stibioclaudetite (SbAsO3), tin at the antimony position
functional: DD-RSH-CAM
(+/0) thermodynamic transition level above the valence band edge: 1.60 eV
(+/0) thermodynamic transition level below the conduction band edge: 3.78 eV
(0/-) thermodynamic transition level above the valence band edge: 2.30 eV
(0/-) thermodynamic transition level below the conduction band edge: 3.08 eV

Ca4IrAu in C2/c, #15
functional: r2SCAN
absorption cross section per unit volume of a small sphere in water from 400 to 700 nm: 34 μm²/μm³
absorption cross section per unit volume of a small sphere in water from 700 to 1350 nm: 6.6 μm²/μm³

Sr3CuAg in C2/m, #12
functional: r2SCAN
formation enthalpy: -0.11 eV per atom

YbCdSn(10-10) in P-62m, #189, 12.9 Å thick film
functional: SevenNet-0 (machine-learned potential)
surface energy γ: 0.81 J m-2

Sr6Si2NF in Fm-3m, #225, holes
functional: r2SCAN + SOC
remark: The undoped crystal's own electrons and holes change the coefficient by 10 μV/K or more up to 10¹⁹ per cm³ at 600 K and up to 10¹⁹ at 900 K, and the second set's often at heavier doping and lower temperature too. Those values hang on the gap, and on giving electrons and holes the same relaxation time. r2SCAN usually makes a gap too narrow. HSE06 gives these bands a gap of 0.38 eV
(S²σ/τ)_max at T = 300 K: 7.5 ×10¹⁰ W/(m K² s)
(S²σ/τ)_max at T = 600 K: 20 ×10¹⁰ W/(m K² s)
(S²σ/τ)_max at T = 900 K: 33 ×10¹⁰ W/(m K² s)

full-Heusler Ru2MnGe
functional: r2SCAN
binding energy per atom relative to free atoms: 5.28 eV per atom

Cr3Te4 in C2/m
functional: r2SCAN+rVV10
N_3d(EF) of Cr in states/(eV·Cr atom): 0.39
N_5s(EF) of Te in states/(eV·Te atom): 0.039
N_5p(EF) of Te in states/(eV·Te atom): 0.19

Hf3AuN in Cmcm
functional: r2SCAN
electric field gradient Vzz at N: -0.42 ×10²¹ V/m²
EFG asymmetry parameter η at the N site: 0.27
absolute value of the nuclear quadrupole coupling constant of nitrogen: 0.208 MHz
highest ν_NQR(N): 0.170 MHz

PtNi2Si in I-4m2, on the lattice of PtNi2Ga
functional: MS-PBEl
N(E) within ~0.2 eV of EF: 0.767 states/eV per atom
average Fermi velocity: 3.334 10⁵ m/s
largest atomic spin magnetic moment: 0.001 μ_B

Nb3Cu2 in I4/mmm
functional: r2SCAN
phonon-limited resistivity along the most conductive direction at 300 K: 18.66 μΩ·cm

HfRhPdAu in Pmmm
functional: r2SCAN
rigidity modulus: 92.9 GPa
Young's modulus: 242 GPa
transverse contraction ratio: 0.30
ρ_calc: 15.1 g/cc
bulk modulus under hydrostatic loading: 206 GPa
universal anisotropy factor AU: 0.32

Sr2SiO4 in Fddd, #70
functional: r2SCAN
vibrational Helmholtz free energy at 50 K: 70 meV/atom
vibrational Helmholtz free energy at 100 K: 68 meV/atom
vibrational Helmholtz free energy at 200 K: 57 meV/atom
vibrational Helmholtz free energy at 298 K: 39 meV/atom
vibrational Helmholtz free energy at 600 K: -52 meV/atom
vibrational Helmholtz free energy at 1000 K: -227 meV/atom

Sc2RhGa8 in P4/mmm, #123
functional: r2SCAN
bulk modulus B: 95 GPa

CsAuBrCl2 in I4/mmm, #139
functional: r2SCAN+rVV10
energy separation between the two highest valence bands: 0.73 eV

Ca5Cu2Cd in Fmmm, #69, strontium at the calcium position (9-fold site), 1-in-20 replacement
functional: SevenNet-l3i5 (machine-learned potential)
energy of substitution: 0.14 eV

Ti2CO in P4/mmm, #123
functional: r2SCAN+rVV10
N(E) within ~0.2 eV of EF: 0.441 states/eV per atom
average Fermi velocity: 5.751 10⁵ m/s